Computed values

compound	space group	functional	ion-clamped dielectric constant	lowest zone-centre optical mode frequency [cm⁻¹]	highest Γ-point phonon frequency including LO–TO splitting [cm⁻¹]	average frequency ω_avg of the polar lattice vibrations [cm⁻¹]
Sm₂Zr₃O₉	P1̄	r²SCAN	4.63	70	794	127